First-principles data

Calculations on the (101̄1) facet of MoSn₂ (P6₂22) (Sn termination above Sn and MoSn) with r²SCAN yield a Δz of surface Sn (positive away from the slab center) of -0.16 angstrom.

Calculations on a-Zn₀.₅₄Ge₀.₃Si₀.₁Ga₀.₀₆Ox with r²SCAN (remark: a learned potential made the glass) yield a low-frequency dielectric constant of 10.7.

With r2SCAN+U, we obtain for Cr₃NaO₈ (C2/m) a magnetic moment of 0.00 μB per atom.

With r2SCAN+U, we obtain for H₃NiO₇SY (Pnma) a largest on-site spin moment (sphere-integrated) of 1.71 Bohr magnetons, an average spin splitting in the highest 1 eV of occupied states of 0.008 eV, a splitting between spin-up and spin-down bands averaged over the bottom 1 eV of empty states of 0.005 eV and an energy of the most stable non-altermagnetic spin configuration with respect to the most stable altermagnetic one of 0.0 meV per magnetic atom.

Calculations on Cs2MnBr4 (Pnma) with r2SCAN+U+rVV10 yield an electron effective mass m_e* along the b direction of 0.44 m_0, an electron m* (∥ c) of 0.48 m_0 and an electron effective mass along [100] of 0.52 m_0.

With r²SCAN, we obtain for cubic HfO₈W₂ a ΔE(VB1–VB2) of 0.00 eV.

Calculations on RhSn₂ (I4/mcm) with r²SCAN yield an average on-site IFC (Rh) of 108 N/m and an average on-site IFC (Sn) of 107 N/m.

With r2SCAN+rVV10, we obtain for sulvanite Cu3NbTe4 (P-43m) a magnetic moment of 0.00 μB per atom.

With r2SCAN with HSE06 band edges, we obtain for Ho on Sc's site in rock-salt ScN (Fm-3m) (in the growth that favours it most) a formation energy (charge 0, Fermi level at VBM) of 0.53 eV.

With r²SCAN, we obtain for NbTaZn (Cmmm) a Ta 5d PDOS at E_F (states/eV/Ta atom) of 0.47, a Nb 4d PDOS at E_F (states/eV/Nb atom) of 0.88 and a Zn 3d PDOS at E_F (states/eV/Zn atom) of 0.014.

With r2SCAN+rVV10, we obtain for Ra₃SeSi₃Sn (Cc) a density of 5.85 g/cm^3, a formation energy ΔE_cp relative to the most competing phases of 15 meV atom⁻¹ and an E_coh per atom of 4.09 eV per atom.

Calculations on cubic TiC (100) grown on orthorhombic AlGaN₂ (010) [wurtzite (10-10)] with r2SCAN+rVV10 (remark: this method failed a lab check: work of separation) yield an ideal work of separation of 1.45 J m-2.

Calculations on CoPtSc₄ (C2/c) with r²SCAN yield a magnetic moment of 0.00 μB per atom.

Calculations on HfMnGe (P-62m) with r²SCAN yield a logarithmic volume derivative of the magnetic moment of 1.00 and a K of 125 GPa.

Calculations on Bi2O2S (Pnnm) (at 8 GPa) with r²SCAN yield a volume per atom of 16.5 Å^3/atom.

Calculations on Dy₃O₇Re (C222₁) with r²SCAN yield a density-of-states mass of conduction electrons of 5.4 m_0, a 300 K effective density of conduction-band states N_C of 3.1e+20 per cm³, a CB1–CB2 separation within the CBM spin channel of 0.63 eV, a m_h of 3.1 m_0, a density-of-states mass m_d* for holes of 3.4 m_0 and a N_v at room temperature of 1.6e+20 per cm³.